Simulation summary

ilmenite-type NiO3Ti by revPBE (remark: of the electrons alone, at long wavelengths) -> n 2.81, refractive index anisotropy (Δn) 0.151
B1 INa by revPBE+D3 (remark: of the electrons alone, at long wavelengths) -> n 1.85, refractive index anisotropy (Δn) 0.000 [observed: refractive index = 1.85 (emission peak 415 nm)]
LiBa4Ta3O12 (P63mc) by B3LYP (remark: of the electrons alone, at long wavelengths) -> n 2.02, refractive index anisotropy (Δn) 0.0625
LaPO4 (P21/c), on the r2SCAN+rVV10 structure by r2SCAN meta-GGA (remark: of the electrons alone, at long wavelengths) -> n 1.83, refractive index anisotropy (Δn) 0.0569 [observed: refractive index = 1.84 (monazite, at 589 nm, greatest principal value)]
AgI (F-43m) by PBE0 (remark: of the electrons alone, at long wavelengths) -> n 2.05, refractive index anisotropy (Δn) 0.000 [observed: refractive index = 2.22 (sphalerite, at 589 nm); AgI (iodyrite, P63mc): size of the birefringence = 0.01 (single crystal, at 589 nm)]
triclinic K2Mo2O7 (P-1, no. 2) by r2SCANh (remark: of the electrons alone, at long wavelengths) -> n 1.74, refractive index anisotropy (Δn) 0.199